Calculated properties

## NiRu3Ir12 (P4/mmm)
r²SCAN results
shear modulus μ: 224 GPa
E-modulus: 555 GPa
lateral contraction ratio ν: 0.24
density: 19.9 g/cm³
inverse volume compressibility: 355 GPa
Ranganathan–Ostoja-Starzewski anisotropy index: 0.20

## La$_{2}$ZnCrO$_{6}$ (R$\bar{3}$), Al at the Zn position (AlZn), 1 in 4
HSE06 results
remark: doubtful
calculated largest energy gap near the Fermi level: 1.456 eV

## Sr$_{2}$MnRuO$_{6}$ (I4/m)
PBEsol+DMFT at 600 K, paramagnetic, with an assumed rate for phonons results
remark: sensitive to the assumed scattering
DFT+DMFT thermopower S(600 K): -106.7 μV/K

## Cr$_{3}$Ge/3C-SiC(110) stack
r²SCAN results
interfacial energy γ: 2.88 J m⁻²